Simulation summary

formula & space group & functional & result \\
\hline
Mg$_3$Zn$_2$Te$_5$ (magnesium zinc telluride) & I$\bar{4}$m2, tetragonal & r2SCAN+rVV10 & conventional cell volume 624.8 Å³; number of formula units Z 2 \\
Rh$_2$NdP$_2$ & P4/nmm, #129 & DFT-r2SCAN & unit cell volume 164.9 Å³; number of atoms in the cell 10 \\
ThSi2-type BaGe$_2$ & - & DFT-r2SCAN & volume of the conventional unit cell (Z = 4) 338.3 Å³; volume per atom 28.19 Å³ \\
WPtS$_4$ (tungsten platinum sulfide) & P$\bar{6}$m2, hexagonal & r2SCAN+D3(BJ) & cell volume 112.0 Å³; number of formula units Z 1 \\
VSnO$_4$ (vanadium tin oxide) & Cmmm, orthorhombic & r2SCAN+rVV10 & cell volume V (12 atoms) 130.2 Å³ \\
intermetallic MgVPd$_{14}$ & P4/mmm, tetragonal & DFT-r2SCAN & conventional cell volume 237.6 Å³; number of atoms in the cell 16 \\
FeCoNi2B4 & Pm & MACE-MPA-0 (machine-learned potential) & unit cell volume 62.88 Å³; number of atoms in the cell 8; volume per atom 7.859 Å³ \\
In$_2$Sc$_3$Ga$_2$N$_7$ (indium scandium gallium nitride) & I4mm, tetragonal & DFT-PBEsol & cell volume (28 atoms) 313.7 Å³ \\